Calculated properties

Formula & Space group & Functional & Unit-cell volume [Å³] & Number of atoms in the cell \\
\hline
VMnIn & I4mm & DFT-PBEsol & 86.11 & 6 \\
RuPdSi & P4/nmm & r2SCAN+rVV10 & 87.54 & 6 \\